Computed values

The (103) surface of GeS (P4/nmm) (ending in S over Ge) was studied in r2SCAN+rVV10, where its energy of the lowest unoccupied surface state below the CBM equals 0.22 eV and its direction-averaged surface stress (tensile positive) equals 1.6 N/m.